DFT results

1. AgF8HgLi2 [P-1]: r²SCAN shifted to the HSE06 gap principal refractive index at 589 nm (axis inclined 49° to c) 1.51, principal refractive index at 589 nm (axis inclined 41° to c) 2.12, refractive index at 589 nm in a direction 46° from the b axis 4.06
2. Be3HgZn3Se7 [R3m]: r2SCAN direction-averaged hole mass mh (harmonic mean) 0.517 m₀